First-principles data

1. Mg14NiSn (Amm2): r2SCAN hyperbolic spectral bandwidth Δ(ħω) 0.00 eV, absorptive part ε_2 of the interband dielectric function averaged from 800 to 2500 nm 78
2. tetragonal LaAsS (I4/mmm): r2SCAN hyperbolic spectral bandwidth Δ(ħω) 1.81 eV, absorptive part ε_2 of the interband dielectric function averaged from 800 to 2500 nm 5.1
3. SrAgIn (Imm2): r2SCAN hyperbolic spectral bandwidth Δ(ħω) 0.00 eV, absorptive part ε_2 of the interband dielectric function averaged from 800 to 2500 nm 27
4. monoclinic Sc4Au2In5 (P2/m): r2SCAN hyperbolic spectral bandwidth Δ(ħω) 0.00 eV, absorptive part ε_2 of the interband dielectric function averaged from 800 to 2500 nm 41
5. tetragonal Ti3Al5 (P4/mmm): r2SCAN hyperbolic spectral bandwidth Δ(ħω) 0.00 eV, absorptive part ε_2 of the interband dielectric function averaged from 800 to 2500 nm 41
6. tetragonal La2MgPd3Zn4 (P-4m2): r2SCAN hyperbolic spectral bandwidth Δ(ħω) 0.00 eV, absorptive part ε_2 of the interband dielectric function averaged from 800 to 2500 nm 47
7. orthorhombic PaTcSiH2 (Cmcm): r2SCAN hyperbolic spectral bandwidth Δ(ħω) 0.00 eV, absorptive part ε_2 of the interband dielectric function averaged from 800 to 2500 nm 50
8. AgAuGa4 (P4/mmm): r2SCAN hyperbolic spectral bandwidth Δ(ħω) 0.00 eV, absorptive part ε_2 of the interband dielectric function averaged from 800 to 2500 nm 27
9. hexagonal Mg5Ga5Sn (P-6m2): r2SCAN hyperbolic spectral bandwidth Δ(ħω) 0.00 eV, absorptive part ε_2 of the interband dielectric function averaged from 800 to 2500 nm 102
10. TmAl (Pbcm): r2SCAN hyperbolic spectral bandwidth Δ(ħω) 0.00 eV, absorptive part ε_2 of the interband dielectric function averaged from 800 to 2500 nm 43
11. orthorhombic Nb12IrAl3 (Pmmm): r2SCAN hyperbolic spectral bandwidth Δ(ħω) 0.00 eV, absorptive part ε_2 of the interband dielectric function averaged from 800 to 2500 nm 61
12. monoclinic HfNbS4 (P2/m): r²SCAN+rVV10 hyperbolic spectral bandwidth Δ(ħω) 0.59 eV, absorptive part ε_2 of the interband dielectric function averaged from 800 to 2500 nm 1.8
13. orthorhombic Au4Sb (Imma): r2SCAN hyperbolic spectral bandwidth Δ(ħω) 0.00 eV, absorptive part ε_2 of the interband dielectric function averaged from 800 to 2500 nm 49
14. tetragonal Zr4IrPd (P4/mcc): r2SCAN hyperbolic spectral bandwidth Δ(ħω) 0.00 eV, absorptive part ε_2 of the interband dielectric function averaged from 800 to 2500 nm 58
15. Y2AgZn5 (Cmcm): r2SCAN hyperbolic spectral bandwidth Δ(ħω) 0.00 eV, absorptive part ε_2 of the interband dielectric function averaged from 800 to 2500 nm 55
16. rhombohedral BaRh12B6 (R-3m): r2SCAN hyperbolic spectral bandwidth Δ(ħω) 0.00 eV, absorptive part ε_2 of the interband dielectric function averaged from 800 to 2500 nm 44